With r²SCAN+U, we obtain for Sr2NiZrO6 (Fm-3m) a field gradient Vzz (Sr) of 0.00 ×10²¹ V/m², a field gradient Vzz (Ni) of 0.00 ×10²¹ V/m², a field gradient Vzz (Zr) of 0.00 ×10²¹ V/m², a field gradient Vzz (O) of 10.7 ×10²¹ V/m², a field gradient's asymmetry (O) of 0.00 and a quadrupole coupling size (O) of 6.65 MHz.

With DFT (r2SCAN), we obtain for the (010) surface of Sc2SeS2 (Immm) (Sc2SeS2 termination above Sc2SeS2) an outer atoms move out from slab middle (Sc) of -0.16 Å, an outer atoms move out from slab middle (Se) of 0.41 Å and an outer atoms move out from slab middle (S) of 0.04 Å.

With hybrid DFT (HSE06), we obtain for a pair made of Ta on the Hf site and La on the Zr site in ordered Hf0.5Zr0.5O2 (Pc) (an ordered alloy) (remark: some electrons of La_Zr–Ta_Hf(-4) may be the host's own; shallow levels aren't counted) a lowest stable charge of -4 e.

Calculations on C18H48GeSi4 (R3) with r²SCAN+rVV10 shifted to the HSE06 gap yield an onset of direct absorption at 1 per μm of 5.90 eV, a calculated onset above band gap of 0.13 eV, an onset of direct absorption at 10 per μm of 6.24 eV, a direct absorption at 589 nm of 0.00 per μm and an efficiency of an ideal solar cell 0.5 μm thick by direct absorption of 0.0 %.